crystal & space group & theory & remark & result \\
\hline
Bi2OS2 & P4/nmm & HSE06 + SOC & - & thermopower S (undoped, T = 300 K) -145 μV K⁻¹; thermopower S (undoped, T = 600 K) -74 μV K⁻¹; thermopower S (undoped, T = 900 K) -56 μV K⁻¹ \\
CaYBiSe4 & #10 & r2SCAN + SOC & - & Seebeck coefficient α (undoped, direction of maximum σ, T = 600 K) -571 μV K⁻¹; Seebeck coefficient α (undoped, direction of maximum σ, T = 900 K) -392 μV K⁻¹; 600 K undoped thermopower along the axis of second-highest σ -438 μV K⁻¹; 900 K undoped thermopower along the axis of second-highest σ -359 μV K⁻¹; intrinsic thermopower along the third most conductive direction at 600 K 1111 μV K⁻¹; intrinsic thermopower along the third most conductive direction at 900 K 850 μV K⁻¹ \\
Ca5Mo2N7 & #2 & r2SCAN + SOC & The undoped crystal's own electrons and holes change the coefficient by 10 μV/K or more up to 10¹⁸ per cm³ at 900 K, and the second set's often at heavier doping and lower temperature too. Those values hang on the gap, and on giving electrons and holes the same relaxation time. r2SCAN usually makes a gap too narrow. HSE06 gives these bands a gap of 2.20 eV; The holes are so heavy that they may hop rather than move in bands, which the calculation assumes & Seebeck coefficient α (undoped, direction of maximum σ, T = 900 K) -146 μV K⁻¹; 900 K undoped thermopower along the axis of second-highest σ -613 μV K⁻¹; intrinsic thermopower along the third most conductive direction at 900 K -511 μV K⁻¹ \\
SrYCuTe2Se & #63 & r2SCAN + SOC & The undoped crystal's own electrons and holes change the coefficient by 10 μV/K or more up to 10¹⁸ per cm³ at 900 K, and the second set's often at heavier doping and lower temperature too. Those values hang on the gap, and on giving electrons and holes the same relaxation time. r2SCAN usually makes a gap too narrow. HSE06 gives these bands a gap of 1.10 eV & thermopower S (undoped, a direction, 600 K) -109 μV K⁻¹; thermopower S (undoped, a direction, 900 K) -119 μV K⁻¹; intrinsic b-axis thermopower at 600 K 26 μV K⁻¹; intrinsic b-axis thermopower at 900 K 33 μV K⁻¹; intrinsic Seebeck coefficient along the c axis at 600 K -56 μV K⁻¹; intrinsic Seebeck coefficient along the c axis at 900 K -84 μV K⁻¹ \\